Computed values

crystal; symmetry; method; superconducting transition temperature from isotropic Eliashberg theory [K]
monoclinic Sc₆N₅; C2/m, monoclinic; isotropic Eliashberg theory in r²SCAN; 0.0
Zr2TcRu; Fm-3m; isotropic Eliashberg theory in r²SCAN; 0.0